crystal & case & theory & ZPL (e⁻ capture at q = +1) [eV] & lattice reorganization energy λ (e⁻ capture, initial q = +1) [eV] & average vibrational quantum for electron capture by a centre of charge +1 [meV] & Huang–Rhys factor (lower bound) for electron capture in the +1 charge state & classical electron capture barrier for charge state +1 [eV] & photoluminescence peak energy for radiative recombination of a conduction-band electron with the defect in charge state +1 [eV] \\
\hline
wurtzite carborundum & $\mathrm{C_{i}}$ center & hybrid DFT (HSE06) & 1.73 & 0.50 & 112 & 4.4 & 0.76 & 1.23 \\